Crystal	Symmetry	Method	Field gradient Vzz (Cs) [×10²¹ V/m²]	Field gradient's asymmetry (Cs)	Quadrupole coupling size (Cs) [MHz]	Highest NQR line (Cs) [MHz]	Field gradient Vzz (K) [×10²¹ V/m²]	Field gradient's asymmetry (K)
CsKCl2	R-3m	r²SCAN+rVV10	-6.00	0.00	0.497	0.107	0.73	0.00